Computed values

r2SCAN meta-GGA run on Eu₃Ni₄Ga₄ (space group I4̄3m) finished: mean Bader charge (Eu) = 1.24 e, mean Bader charge (Ni) = -0.56 e, mean Bader charge (Ga) = -0.37 e
r2SCAN meta-GGA run on SmCoSi (space group P4/nmm) (remark: The state that began with all its spins parallel has moments of quite other sizes, and lies 13 meV per spin above this order in r2SCAN, which is far less than in the model. So its spins don't follow the model, and none of these values can be relied on) finished: Neel temperature without 4f moments = 59 K, mean field temperature without 4f moments = 88 K, magnon bandwidth = 410 meV, fastest magnon speed = 100 km/s, slowest magnon speed = 57 km/s
r2SCAN with HSE06 band edges run on RbDyO2 (space group R-3m), Dy vacancy, in the growth that favours it most finished: formation energy with Fermi level at valence band top (charge 0) = 5.12 eV, formation energy with Fermi level at valence band top (charge -2) = 7.04 eV, formation energy with Fermi level at valence band top (charge -3) = 9.06 eV
r2SCAN meta-GGA run on Ca₂RhTaO₆ (space group P2₁/c) finished: gap slope with pressure = 13.5 meV/GPa, calculated gap slope with log volume = -2.54 eV, calculated least direct gap slope with log volume = -2.41 eV, hydrostatic bulk modulus = 188 GPa
r2SCAN+rVV10 shifted to the HSE06 gap run on CsAgTe₂ (space group C2/m) finished: calculated onset above band gap = 0.17 eV, onset of direct absorption at 10 per μm = 1.62 eV, direct absorption at 589 nm = 15 per μm, efficiency of an ideal solar cell 0.5 μm thick by direct absorption = 24.2 %
PBEsol+SOC run on Cu₃Ag (space group I4/mmm) finished: formation energy = 0.08 eV per atom
r2SCAN+rVV10 run on CsGdSeS (space group P6₃mc) finished: electron density of states mass = 1.0 m_e, effective density of conduction states at 300 K = 2.5e+19 per cm³, distance to the next conduction band of its spin = 0.00 eV, hole mass = 1.2 m_e, hole density of states mass = 3.4 m_e, effective density of valence states at 300 K = 1.6e+20 per cm³
r2SCAN meta-GGA run on CaMgSi (space group P21/m) finished: formation energy = -0.49 eV per atom
r2SCAN meta-GGA run on CaAs₂O₆(101̄0) (space group P3̄1m), a half layer of CaO₂ termination above As, from the bulk band edges finished: surface ionization energy = 7.28 eV
r2SCAN+U run on Ba₃Cr₂O₈ (space group Cc) finished: magnetic moment = 0.15 μB per atom
r2SCAN meta-GGA run on Pt₃AgB (space group P6̄m2) finished: resistivity times mean free path along worst axis = 14.7 ×10⁻¹⁶ Ω m²
r2SCAN with spin–orbit coupling run on CoNi6Zn (space group P4/mmm) finished: spin magnetisation = 0.77 T